Calculated properties

I4/mmm Ba3In2O6(001) on Fm-3m PbS(100) by r²SCAN+rVV10 → ideal work of separation (W_sep) 1.01 J m-2, shortest nearest-neighbor distance across the interface 2.57 Å, interface dipole (ID) -1.72 eV
orthorhombic PbCl2(100)/tetragonal Ba2SnO4(001) by r²SCAN+rVV10 → ideal work of separation (W_sep) 0.34 J m-2, shortest nearest-neighbor distance across the interface 2.25 Å, interface dipole (ID) 2.60 eV
cubic Au(100)/cubic NaBr(100) by r²SCAN+rVV10 (remark: this method failed a lab check: work of separation) → ideal work of separation (W_sep) 0.474 J m-2
monoclinic TaSb2(20-1)/orthorhombic GeAsSe(001) by r²SCAN+rVV10 (remark: this method failed a lab check: work of separation) → ideal work of separation (W_sep) 0.307 J m-2
rhombohedral B6As(0001)/tetragonal CaCrO4(110) by r²SCAN+rVV10 → ideal work of separation (W_sep) 2.46 J m-2, shortest nearest-neighbor distance across the interface 1.41 Å, interface dipole (ID) 0.0700 eV
monoclinic ScAl3N4(010) [wurtzite (11-20)]/rhombohedral CaPdF6(01-12) by r²SCAN+rVV10 → ideal work of separation (W_sep) 3.58 J m-2, shortest nearest-neighbor distance across the interface 1.73 Å, interface dipole (ID) -1.78 eV
orthorhombic Cu3Sn(100)/orthorhombic Ti3B4(001) by r²SCAN+rVV10 → ideal work of separation (W_sep) 3.08 J m-2, shortest nearest-neighbor distance across the interface 2.18 Å, contact potential difference Φ(film) − Φ(substrate) 0.91 eV
cubic CuAu3(110)/orthorhombic Bi2S3(100) by r²SCAN+rVV10 (remark: this method failed a lab check: work of separation) → ideal work of separation (W_sep) 0.90 J m-2
cubic CdTe(110)/tetragonal PbTiO3(100) by r²SCAN+rVV10 → ideal work of separation (W_sep) 0.41 J m-2, shortest nearest-neighbor distance across the interface 2.24 Å, interface dipole (ID) 0.67 eV
P63/mmc Ti(10-11) on Imma Zn2SnO4(101) [spinel (111)] by r²SCAN+rVV10 (remark: this method failed a lab check: work of separation) → ideal work of separation (W_sep) 3.13 J m-2
Pm-3m CsPbBr3(100) on Fm-3m PbS(100) by r²SCAN+rVV10 → ideal work of separation (W_sep) 0.500 J m-2, shortest nearest-neighbor distance across the interface 2.92 Å, interface dipole (ID) 0.527 eV
rhombohedral Bi2Te3(0001)/tetragonal SrZnF4(001) by r²SCAN+rVV10 → ideal work of separation (W_sep) 0.25 J m-2, shortest nearest-neighbor distance across the interface 3.13 Å, interface dipole (ID) -0.26 eV
Pbam Pb3O4(110) on Pnma SrGd2O4(100) by r²SCAN+rVV10 → ideal work of separation (W_sep) 0.752 J m-2, shortest nearest-neighbor distance across the interface 2.61 Å, interface dipole (ID) 0.748 eV
tetragonal HfGeO4(001)/cubic SrPo(100) by r²SCAN+rVV10 → ideal work of separation (W_sep) 0.654 J m-2, shortest nearest-neighbor distance across the interface 2.70 Å, interface dipole (ID) 0.432 eV
hexagonal WS2(0001)/orthorhombic Cu2MgSiSe4(010) by r²SCAN+rVV10 → ideal work of separation (W_sep) 0.255 J m-2, shortest nearest-neighbor distance across the interface 3.29 Å, interface dipole (ID) 0.0594 eV
cubic Ir(111)/trigonal CaI2(0001) by r²SCAN+rVV10 (remark: this method failed a lab check: work of separation) → ideal work of separation (W_sep) 0.378 J m-2